Crystal  Space group  Case  Method  Remark  Result
Ag2CdO4  I41/a  -  DFT (r2SCAN)  -  single-crystal elastic constant C16 14.5 GPa
Pt2Au13  P-1  -  DFT (r2SCAN)  -  D(EF) 0.28 per eV per atom
La2MnZrS6  P21/c  at 600 K  DFT (r2SCAN)  -  phonon thermal conductivity along the a axis 0.84 W/(m K); b-direction phonon thermal conductivity kph 0.96 W/(m K); c-axis lattice thermal conductivity 0.89 W/(m K)
CoGa2F9  C2/m  -  r2SCAN+U  -  single-crystal elastic constant C44 89.2 GPa; single-crystal elastic constant C55 93.9 GPa; single-crystal elastic constant C66 59.9 GPa; single-crystal elastic constant C15 41.8 GPa; single-crystal elastic constant C25 -44.8 GPa; single-crystal elastic constant C35 -1.4 GPa
film of LiI(100) on RuSe2(100)  -  -  r2SCAN+rVV10 with HSE06 band edges  -  VBO (film − the substrate) -1.44 eV; CBO (film − the substrate) 2.30 eV
NaTl-type LiCd  Fd-3m  temperature: 600  PET-MAD, by classical dynamics at 300 K  -  αL(300 K) from MD with a universal MLIP 31.2 ppm/K
Ca5Sn2Bi6  Pbam  -  r2SCAN+rVV10  -  Vzz at the Sn nucleus -1.82 ×10²¹ V/m²; Sn quadrupolar asymmetry parameter ηQ 0.42
Li2V(PO4)F2  P21/m  -  r2SCAN+U  -  elastic shear modulus 38 GPa; E-modulus 96 GPa
Li/ZnTe(001) stack  -  -  r2SCAN with HSE06 band edges  this method failed a lab check: a barrier's change between two contacts on one III–V crystal; this method failed a lab check: a barrier's change between two nitrides or other such compounds on Si or Ge  n-type barrier height -0.05 eV; p-type barrier height 2.01 eV
NaGaBr4  Pnma  -  r2SCAN+rVV10  without LO-TO splitting  ω_max(Γ) 302 cm⁻¹
antifluorite Rh2P  -  -  DFT (r2SCAN)  -  intraband plasma frequency Ωp 6.9 eV; ⟨v_F²⟩^(1/2) 0.91 ×10⁶ m/s; density of states at the Fermi level for both spins 0.30 per eV per atom; dimensionless electron–phonon coupling (EPC) strength λ 0.18; λtr 0.17; phonon energy ħω where cumulative λtr(ω) reaches λtr/2 20 meV
Ag4MgF6  P4/mnc  -  hybrid DFT (HSE06)  -  calculated band gap Eg 2.66 eV